Ti0.5Y0.5O1.27N0.32 gate dielectric on ML MoS2 | r2SCAN meta-GGA (remark: a learned potential made the glass; this method failed its lab check) | mass density of the insulator: 4.466 g/cm3 | insulator ε∞: 4.835
Zr0.7Si0.3O1.71N0.19 gate dielectric on GaN | r2SCAN meta-GGA (remark: a learned potential made the glass) | mass density of the insulator: 4.301 g/cm3 | insulator ε∞: 3.840
HfSiO4 gate dielectric on ML MoS2 | r2SCAN meta-GGA (remark: a learned potential made the glass; this method failed its lab check) | mass density of the insulator: 5.170 g/cm3 | insulator ε∞: 2.932
Ta0.8Ti0.2O2.06N0.23 gate dielectric on 4H-SiC | r2SCAN meta-GGA (remark: a learned potential made the glass) | mass density of the insulator: 6.277 g/cm3 | insulator ε∞: 4.259
Mg0.6Ta0.4O1.6 gate dielectric on GaN | r2SCAN meta-GGA (remark: a learned potential made the glass) | mass density of the insulator: 5.632 g/cm3 | insulator ε∞: 3.326
amorphous In0.7La0.3O1.5 on 4H-SiC | r2SCAN meta-GGA (remark: a learned potential made the glass) | mass density of the insulator: 6.432 g/cm3 | insulator ε∞: 4.267
amorphous BaZrO3 on 4H-SiC | r2SCAN meta-GGA (remark: a learned potential made the glass) | mass density of the insulator: 4.90 g/cm3 | insulator ε∞: 3.51
P0.6Ga0.4O2.1 gate dielectric on 4H-SiC | r2SCAN meta-GGA (remark: a learned potential made the glass) | mass density of the insulator: 2.754 g/cm3 | insulator ε∞: 2.243
Y0.6Hf0.4O1.46N0.16 gate dielectric on ML WS2 | r2SCAN meta-GGA (remark: a learned potential made the glass; this method failed its lab check) | mass density of the insulator: 6.776 g/cm3 | insulator ε∞: 4.233
amorphous Be0.6Hf0.4O1.4 on GaN | r2SCAN meta-GGA (remark: a learned potential made the glass) | mass density of the insulator: 6.359 g/cm3 | insulator ε∞: 3.496